Calculated properties

Mn$_3$TaZr$_3$ (P6mm) / r2SCAN meta-GGA / bulk modulus B$_0$ 102 GPa
alpha-CsCl (Pm-3m) / MS2 / bulk modulus B$_0$ 17 GPa; vs expt.: bulk modulus = 18.2 GPa (isothermal, zero pressure)
C10H12MnN2O8S2 (P21/c) / r²SCAN+rVV10 / bulk modulus B$_0$ 27 GPa
Ga$_5$Ni$_4$Rh (P4/mmm) / r2SCAN meta-GGA / bulk modulus B$_0$ 184 GPa